Simulation summary

Ba4Ir6O19 (I23)
functional: HSE06
size of the largest magnetic moment inside any iridium atomic sphere: 0.77 μ_B
size of the largest magnetic moment inside any oxygen atomic sphere: 0.23 μ_B

MnCoIr6 (P4/mmm, No. 123)
functional: r2SCAN
intraband plasma frequency: 5.52 eV
root-mean-square Fermi velocity: 4.44 ×10⁵ m/s
ρ0 × λ: 7.91 ×10⁻¹⁶ Ω m²
plasma frequency along the direction where it is lowest: 4.98 eV
maximum plasma frequency: 5.76 eV
ρλ product along the best axis: 7.29 ×10⁻¹⁶ Ω m²

Yb2IrGe2 (C2/m, No. 12)
functional: r2SCAN
formation energy per atom: -0.87 eV per atom

Sr2Ni2Ir (C2/c, No. 15)
functional: r2SCAN
DOS(EF): 0.51 per eV per atom

WMo4Se10 (Cm), sheet, 2 layers
functional: optPBE-vdW
remark: doubtful
E_vac − E_VBM: 5.31 eV

La2PdPt4Zn3 (P-4m2, No. 115)
functional: r2SCAN
average Bader volume per La atom: 20.8 Å³
average Bader volume per Pd atom: 19.2 Å³
average Bader volume per Pt atom: 22.9 Å³
average Bader volume per Zn atom: 13.1 Å³

KNpPo2 (R-3m, No. 166)
functional: r2SCAN+rVV10
remark: Three compounds that might be among its lowest competing phases, Np5Po3 (structure by analogy, space group P6_3/mcm, with 16 atoms in its primitive cell), Np3Po4 (structure by analogy, space group I-43d, with 14 atoms in its primitive cell) and Np2Po3 (structure by analogy, space group I-42d, with 40 atoms in its primitive cell), went uncalculated, so the energy above the hull may be too low
E above hull: 0.0 meV per atom

Ta2V3Rh (P63/mmc, No. 194)
functional: r2SCAN
average interband ε₂ between 800 and 2500 nm: 49

MgYScAl (F-43m, No. 216)
functional: PBEsol
B0: 62 GPa

I-4 ZnIn2Te4(100) on I-42d MgSiAs2(101)
functional: r2SCAN+rVV10
interface separation energy: 0.73 J/m2
shortest interatomic distance across the interface: 2.38 Å
dipole-induced potential shift at the interface: 0.51 eV

AgF3 (P6122)
functional: r2SCAN
cohesion energy: 2.53 eV per atom
mass per unit volume: 4.86 g/cm^3

Tl2ZrSe3 (P21/m), (001) surface
functional: r2SCAN
E_vac − E_VBM: 4.28 eV

NiRhAs6 (C2/m, No. 12)
functional: r2SCAN
single-crystal elastic constant C46: 2.0 GPa

Zr2VSi2 (P4/mbm, No. 127), with the lattice vectors of Nb2VSi2
functional: HSE06
electronic DOS in a window of about ±0.2 eV centered on the Fermi energy: 0.363 states/eV per atom

Sr2ScRuO6 (P21/c, No. 14)
functional: r2SCAN
B0: 166 GPa

Ag2In2TeS3 (C2)
functional: r2SCAN+rVV10 shifted to the HSE06 gap
theoretical energy difference ΔE (absorption onset minus band gap): 0.11 eV
direct optical absorption onset E_onset at 10 μm⁻¹: 2.65 eV
direct absorption coefficient at 589 nm: 6.2 per μm
ideal solar cell efficiency for a 0.5 μm thick absorber with direct absorption only: 30.3 %